- RaPdCl6 [R-3m, no. 166]: r²SCAN+rVV10 shifted to the HSE06 gap long-wavelength refractive index 2.32, electronic part of the relative permittivity (ε_el) 5.36, refractive index at 589 nm 2.76, long-wavelength birefringence 0.157, birefringence (λ = 589 nm) 0.275, E_onset (direct absorption, α = 1/μm) 2.25 eV
- Gd2Ag2SeS3 [Cm]: r²SCAN shifted to the HSE06 gap long-wavelength refractive index 2.64, electronic part of the relative permittivity (ε_el) 6.99, refractive index at 589 nm 2.90, long-wavelength birefringence 0.100, birefringence (λ = 589 nm) 0.100, E_onset (direct absorption, α = 1/μm) 2.57 eV
- Ra2CeO4 [Pbam, no. 55]: r²SCAN shifted to the HSE06 gap long-wavelength refractive index 1.99, electronic part of the relative permittivity (ε_el) 3.98, refractive index at 589 nm 2.04, long-wavelength birefringence 0.057, birefringence (λ = 589 nm) 0.067, Abbe value 27
- Fr2TcF6 [Fm-3m]: r²SCAN shifted to the HSE06 gap long-wavelength refractive index 1.54, electronic part of the relative permittivity (ε_el) 2.37, refractive index at 589 nm 1.55, Abbe value 67, E_onset (direct absorption, α = 1/μm) 7.28 eV, theoretical offset of the absorption onset above the band gap 2.83 eV
- Rb3Li2VF8 [P-3m1, no. 164]: r²SCAN+U shifted to the HSE06 gap long-wavelength refractive index 1.44, electronic part of the relative permittivity (ε_el) 2.06, refractive index at 589 nm 1.44, long-wavelength birefringence 0.000, birefringence (λ = 589 nm) 0.001, Abbe value 86
- Cd2MnSbO6 [C2/m, no. 12]: r²SCAN+U shifted to the HSE06 gap long-wavelength refractive index 2.12, electronic part of the relative permittivity (ε_el) 4.48, refractive index at 589 nm 2.19, long-wavelength birefringence 0.170, birefringence (λ = 589 nm) 0.207, Abbe value 17
- Tl2PtTe3O12 [R-3m, no. 166]: r²SCAN shifted to the HSE06 gap long-wavelength refractive index 2.13, electronic part of the relative permittivity (ε_el) 4.53, refractive index at 589 nm 2.21, long-wavelength birefringence 0.036, birefringence (λ = 589 nm) 0.053, Abbe value 18
- CsNaBiF6 [P-31c]: r²SCAN shifted to the HSE06 gap long-wavelength refractive index 1.48, electronic part of the relative permittivity (ε_el) 2.19, refractive index at 589 nm 1.50, long-wavelength birefringence 0.008